Simulation summary

Within HSE06, Gd4SiCl6 in Pbam, orthorhombic is found to have a calculated band gap E_g of 0.00 eV. Se in P21, monoclinic was studied in HSEsol, where its calculated band gap E_g equals 0.95 eV. When Se (grey (trigonal), P3121) is measured, the band gap is 1.8 eV. TiPdPb in F-43m (on the lattice of TiPdSn) was studied in r2SCANh, where its calculated band gap E_g equals 0.82 eV. Fe3Sn2 in R-3m was studied in PBEsol, where its calculated band gap E_g equals 0.00 eV. Within r2SCAN+U, Ba2CaAg2CuF14 in C2/c is found to have a calculated band gap E_g of 1.14 eV. Within r2SCAN+rVV10, C8H8O2Se in P-1 is found to have a calculated band gap E_g of 2.39 eV. BaSi2O5 in Pnma, orthorhombic was studied in B3LYP, where its calculated band gap E_g equals 6.77 eV. Within GFN1-xTB (tight binding), Ge4SiC3 in Pmm2, orthorhombic (under 2 GPa) is found to have a calculated band gap E_g of 0.00 eV.